We ran r²SCAN on cubic Mn3Au intermetallic in Fm-3m, cubic and found that its energy of formation is -0.17 eV/atom.

When monoclinic Mg2Pd8Al intermetallic in C2/m, monoclinic is calculated with r²SCAN, the energy of formation is -0.54 eV/atom.

We ran vdW-DF2 on Sn2ZrSe6 in R-3 and found that its energy of formation is -0.57 eV/atom.

We ran r²SCAN on tetragonal Ti3NiGa2 intermetallic in P4/mmm, tetragonal and found that its energy of formation is -0.46 eV/atom.

We ran GGA-PBEsol on MoTiCSi in R3m and found that its energy of formation is -0.49 eV/atom.

We ran r²SCAN on tetragonal La5InGa4 intermetallic in P4/mmm, tetragonal and found that its energy of formation is -0.62 eV/atom.

When monoclinic Y2NiZn2 intermetallic in C2/m, monoclinic is calculated with r²SCAN, the energy of formation is -0.39 eV/atom.

When hexagonal strontium cobalt silicide SrCo3Si2 in P6/mmm, hexagonal is calculated with r²SCAN, the energy of formation is -0.26 eV/atom.

We ran r2SCAN+U+rVV10 on triclinic lithium chromium fluoride Li4Cr5F30 in P-1, triclinic and found that its energy of formation is -2.46 eV/atom.

When monoclinic Hg4At3Br5 in Cm, monoclinic is calculated with rVV10, the energy of formation is -0.54 eV/atom.

When hexagonal Y3Mg3CuAg2 intermetallic in P-62m, hexagonal is calculated with r²SCAN, the energy of formation is -0.26 eV/atom.

We ran SevenNet-l3i5+D3(BJ) (machine-learned potential) on tetragonal Ba4PBiO in I4mm, tetragonal and found that its energy of formation is -1.48 eV/atom.

When RbNa2Au3P2 in R-3m is calculated with r²SCAN, the energy of formation is -0.51 eV/atom.

We ran r2SCAN+rVV10 on beta-lanthanum and found that its energy of formation is 0.01 eV/atom.

When tetragonal barium copper zinc germanide BaCuZnGe2 in I-4m2, tetragonal is calculated with r²SCAN, the energy of formation is -0.39 eV/atom.

When Cu3Ge2Nb2O12 in Pn-3 is calculated with r2SCANh, the energy of formation is -1.88 eV/atom.

When orthorhombic Cr3Pt13 intermetallic in Amm2, orthorhombic is calculated with GGA-PBEsol (remark: not the ground state), the energy of formation is -0.14 eV/atom.

We ran r²SCAN on rhombohedral Sr5Ni2Pd11 intermetallic in R-3m, rhombohedral and found that its energy of formation is -0.52 eV/atom.

We ran r²SCAN on rhombohedral LiGa4GeO8 in R3m, rhombohedral and found that its energy of formation is -1.93 eV/atom.

We ran RPA on W5Si3-type Cr5Si3 (at the r²SCAN equilibrium geometry) and found that its energy of formation is -0.21 eV/atom. Measurements on it find a formation enthalpy of -280 kJ/mol (298 K).

We ran r2SCAN+U on hexagonal Mn4OF6 in P63mc, hexagonal and found that its energy of formation is -2.72 eV/atom.

When cubic europium titanate (EuTiO3) in Pm-3m, cubic is calculated with HSE, the energy of formation is -3.25 eV/atom.

We ran rev-vdW-DF2 on monoclinic titanium tin platinum telluride TiSnPtTe6 in Cm, monoclinic and found that its energy of formation is -0.34 eV/atom.

When BiOSe2 in P-1 (no spin) is calculated with r2SCAN+rVV10, the energy of formation is -0.65 eV/atom.